First-principles data

compound & symmetry & method & result \\
\hline
K4GdNp3O12 & Im-3m & r2SCAN shifted to the HSE06 gap & long-wavelength refractive index 2.06; ε∞ 4.24; real refractive index (589 nm) 2.15; direct-transition absorption onset at α = 1 × 10⁴ cm⁻¹ 2.70 eV; theoretical onset–gap separation (E_onset − E_gap) 0.05 eV; direct-transition absorption onset at α = 10 × 10⁴ cm⁻¹ 3.02 eV \\
Cs2LiRh3F12 & R-3m, rhombohedral & r2SCAN shifted to the HSE06 gap & long-wavelength refractive index 1.71; ε∞ 2.91; real refractive index (589 nm) 1.75; optical anisotropy Δn in the long-wavelength limit 0.049; birefringence value (Δn) at λ = 589 nm 0.082; reciprocal dispersive power 19 \\
AgPuBr4 & C2/m, monoclinic & r2SCAN+rVV10 shifted to the HSE06 gap & long-wavelength refractive index 1.94; ε∞ 3.76; real refractive index (589 nm) 1.99; optical anisotropy Δn in the long-wavelength limit 0.076; birefringence value (Δn) at λ = 589 nm 0.088; reciprocal dispersive power 26 \\
KNa4SbO5 & C2/m & r2SCAN shifted to the HSE06 gap & long-wavelength refractive index 1.68; ε∞ 2.82; real refractive index (589 nm) 1.72; optical anisotropy Δn in the long-wavelength limit 0.045; birefringence value (Δn) at λ = 589 nm 0.052; reciprocal dispersive power 20 \\
ZrAs2O7 & Pnnm, orthorhombic & r2SCAN shifted to the HSE06 gap & long-wavelength refractive index 1.63; ε∞ 2.67; real refractive index (589 nm) 1.66; optical anisotropy Δn in the long-wavelength limit 0.025; birefringence value (Δn) at λ = 589 nm 0.026; reciprocal dispersive power 43 \\
TlRu(HF2)F4 & P1, triclinic & r2SCAN shifted to the HSE06 gap & long-wavelength refractive index 1.67; ε∞ 2.78; real refractive index (589 nm) 1.70; optical anisotropy Δn in the long-wavelength limit 0.133; birefringence value (Δn) at λ = 589 nm 0.150; direct-transition absorption onset at α = 1 × 10⁴ cm⁻¹ 3.64 eV \\
C8H16CoO12 & P-1, triclinic & r2SCAN+U+rVV10 shifted to the HSE06 gap & long-wavelength refractive index 1.70; ε∞ 2.88; real refractive index (589 nm) 1.76; optical anisotropy Δn in the long-wavelength limit 0.276; birefringence value (Δn) at λ = 589 nm 0.331; reciprocal dispersive power 11 \\
Cs2MnBr4 & Pnma, orthorhombic & r2SCAN+U+rVV10 shifted to the HSE06 gap & long-wavelength refractive index 1.72; ε∞ 2.97; real refractive index (589 nm) 1.75; optical anisotropy Δn in the long-wavelength limit 0.019; birefringence value (Δn) at λ = 589 nm 0.021; reciprocal dispersive power 34 \\
MnH2Br6 & C2/c, monoclinic & r2SCAN+U+rVV10 shifted to the HSE06 gap & long-wavelength refractive index 2.55; ε∞ 6.53; real refractive index (589 nm) 1.93; optical anisotropy Δn in the long-wavelength limit 0.429; birefringence value (Δn) at λ = 589 nm 0.390; direct-transition absorption onset at α = 1 × 10⁴ cm⁻¹ 0.90 eV \\
MgTeO3 & Pnma, orthorhombic & r2SCAN shifted to the HSE06 gap & long-wavelength refractive index 1.94; ε∞ 3.74; real refractive index (589 nm) 1.98; optical anisotropy Δn in the long-wavelength limit 0.078; birefringence value (Δn) at λ = 589 nm 0.084; reciprocal dispersive power 29 \\
HfGeBr6 & C2/m & r2SCAN+rVV10 shifted to the HSE06 gap & long-wavelength refractive index 2.26; ε∞ 5.10; real refractive index (589 nm) 2.41; optical anisotropy Δn in the long-wavelength limit 0.222; birefringence value (Δn) at λ = 589 nm 0.330; reciprocal dispersive power 9.5 \\
ZnIn3AsSe4 & P1, triclinic & r2SCAN+rVV10 shifted to the HSE06 gap & long-wavelength refractive index 2.73; ε∞ 7.46; real refractive index (589 nm) 3.07; optical anisotropy Δn in the long-wavelength limit 0.044; birefringence value (Δn) at λ = 589 nm 0.059; direct-transition absorption onset at α = 1 × 10⁴ cm⁻¹ 1.74 eV \\